Y2Mo3O12 (space group No. 15), temperature: 300 | r²SCAN | lattice thermal conductivity along the most conductive direction at 300 K (r2SCAN) 1.41 W/m-K | direction-averaged phonon thermal conductivity of the isotopically pure crystal at 300 K from the Boltzmann transport equation with r2SCAN 1.31 W/m-K | four-phonon scattering rate of heat-carrying phonons normalized to their total rate at 300 K (Boltzmann equation, r2SCAN functional) 15.2 % | phonon mean free path at which the normalized cumulative κL reaches 0.5 (BTE with r2SCAN, T = 300 K) 3.3 nm | phononic thermal conductivity κph parallel to the crystallographic a axis at 300 K from the BTE at the r2SCAN level 1.40 W/m-K | b-axis κl at T = 300 K obtained by solving the BTE with the r²SCAN functional 1.30 W/m-K